Calculated properties

## amorphous Ge44Sb19Se37
r2SCAN+rVV10 results
remark: a learned potential made the glass
vibrational entropy at 300 K: 4.91 k_B per atom
zero-point vibrational energy: 25.5 meV atom⁻¹

## CoZrScB metallic glass (atomic ratio Co:Zr:Sc:B = 55:18:5:22)
r²SCAN results
remark: a learned potential made the glass
vibrational entropy at 300 K: 3.18 k_B per atom
zero-point vibrational energy: 47.1 meV atom⁻¹

## Zr3Mo metallic glass
r²SCAN results
remark: a learned potential made the glass
vibrational entropy at 300 K: 4.71 k_B per atom
zero-point vibrational energy: 24.6 meV atom⁻¹

## a-Ta17.9Hf12.4O69.7
r2SCAN+rVV10 results
remark: a learned potential made the glass
vibrational entropy at 300 K: 2.47 k_B per atom
zero-point vibrational energy: 70.3 meV atom⁻¹